compound & space group & case & theory & remark & formation energy with Fermi level in mid gap [eV] \\
\hline
Ba2VN3 & Cmce & N vacancy, site 8f at 0 0.1 0.37, in the growth that favours it most & r2SCAN with HSE06 band edges & further charges may be stable & -0.02 \\